Calculated properties

formula & space group & functional & remark & mixing energy relative to In3GaSe3S and In3AlSe3S in the Cm structure [meV/atom] \\
\hline
In6AlGaSe6S2 & P1 & PBE0 & doubtful: it includes the strain energy of another functional's geometry & -0.438 \\